r2SCAN+rVV10 run on (001)-oriented ZrSnBi surface (P4/nmm, tetragonal), outermost layer Bi, subsurface Zr finished: work function = 4.55 eV
DFT-r2SCAN run on (102)-oriented Rh2NbAl surface (P4/mmm, tetragonal) finished: work function = 4.77 eV
DFT-r2SCAN run on (20-21)-oriented TaNiB surface (P-62m, hexagonal), no spin finished: work function = 4.42 eV
DFT-r2SCAN run on (10-10)-oriented SmZnSn surface (P63/mmc, hexagonal), outermost layer 0.5 Sm (out of 2 Sm), subsurface Zn (out of ZnSn), Sn (out of ZnSn), 1.5 Sm (out of 2 Sm) and ZnSn finished: work function = 3.02 eV
DFT-r2SCAN run on (11-22)-oriented Nb5Si3 surface (P63/mcm, hexagonal) finished: work function = 4.12 eV
DFT-r2SCAN run on (101)-oriented Hf2PdH2 surface (I4/mmm, tetragonal), 6.1 Å film finished: work function = 3.44 eV
DFT-r2SCAN run on (100)-oriented CaY4Ag5 surface (P4/mmm, tetragonal), outermost layer 3 Ag (out of 5 Ag), subsurface CaY4 finished: work function = 3.81 eV
DFT-HSE06 run on (100)-oriented NbRuAu surface (Cmcm, orthorhombic), 6.1 Å film finished: work function = 4.09 eV
DFT-r2SCAN run on Ce5C6Br3 (C2/m), (20-1) surface, ending in Br over Br finished: work function = 4.31 eV
mBEEF run on (110)-oriented GaAlGe surface (F-43m, cubic), 4.4 Å film finished: work function = 4.45 eV
DFT-r2SCAN run on V6O13 (Fmmm), (012) surface, ending in 0.5 O (out of VO) over V finished: work function = 5.51 eV
DFT-r2SCAN run on Zr5C4O (R-3m), (10-11) surface, ending in half a plane of C over Zr and O finished: work function = 3.52 eV
MS-B86bl run on PtAu3, (110) film, about 8 Å thick ({100} on the underlying cubic axes) finished: work function = 5.20 eV
DFT-PBEsol run on (100)-oriented LaNiC2 surface (Amm2, orthorhombic), no spin finished: work function = 2.34 eV